DFT results

| Formula | Space group | Method | Result |
|---|---|---|---|
| TiTeSe | C2/m, #12 | r2SCAN+D4 | ratio of the second-greatest to the greatest of the three principal plasma energies 0.93; share of sunlight that a flat surface absorbs 56 % |
| ScTi2Co3 | P4/mmm | r2SCAN+rVV10 | ratio of the second-greatest to the greatest of the three principal plasma energies 1; share of sunlight that a flat surface absorbs 49 %; transmittance of daylight through a film 10 nm thick 19 %; plasmonic quality −ε1/ε2 at 633 nm 0.00; reflectance at 633 nm 48 %; contrast of the reflectance between polarisations at 633 nm 0 points |
| La8Ga7Si9 | P-6m2, #187 | r2SCAN+rVV10 | ratio of the second-greatest to the greatest of the three principal plasma energies 1; share of sunlight that a flat surface absorbs 42 %; transmittance of daylight through a film 10 nm thick 35 %; plasmonic quality −ε1/ε2 at 633 nm 0.38; reflectance at 633 nm 56 %; contrast of the reflectance between polarisations at 633 nm 14 points |
| V3Fe | Pm-3n, #223 | r²SCAN | ratio of the second-greatest to the greatest of the three principal plasma energies 1; share of sunlight that a flat surface absorbs 32 %; transmittance of daylight through a film 10 nm thick 13 %; plasmonic quality −ε1/ε2 at 633 nm 0.297; reflectance at 633 nm 68 %; contrast of the reflectance between polarisations at 633 nm 0 points |